DFT results

At the r2SCAN meta-GGA level, Li$_{2}$ZnGe (lithium zinc germanide) (space group P6$_{3}$/mmc, hexagonal) shows a heat of formation of -0.39 eV per atom.

According to r2SCAN meta-GGA, CaGa$_{2}$N$_{2}$ (calcium gallium nitride) (space group R$\bar{3}$m, rhombohedral) has an electron band mass of 0.21 m₀.

According to DFT (PBEsol), MgZnO2 (space group R-3m) (+4.5% biaxial strain in the (0001) plane, other dimensions held) has a mean nearest-neighbour distance of 2.178 Å, a shortest O–X distance (X in the first shell) of 2.172 Å and a longest O–neighbour distance in the first coordination sphere of 2.198 Å.

According to r²SCAN+U, KLiWCl6 (space group Pmmm) has a volume of 28.0 Å³/atom.

At the TPSS level, BaGeF$_{6}$ (space group R$\bar{3}$m, rhombohedral) (+0.8% biaxial strain parallel to (0001)) shows an E(ε) − E(0) of -1.180 meV atom⁻¹ and a mean in-plane stress σ$_{∥}$ (positive = tensile) of 0.794 GPa.

At the r2SCAN meta-GGA level, Ti$_{3}$SiC (space group Pm$\bar{3}$m, cubic) shows a heat of formation of -0.64 eV per atom.

At the r2SCAN meta-GGA level, V6OsZn (space group Pm-3) shows a heat of formation of -0.21 eV per atom.

According to r2SCAN meta-GGA, TlCuOF (space group Ima2) has a density of 8.19 g/cm^3, a ΔE vs. competing phases of 192 meV atom⁻¹, a cohesive energy E$_{c}$ of 3.55 eV per atom and a density of states at the Fermi level of 0.03 per eV per atom.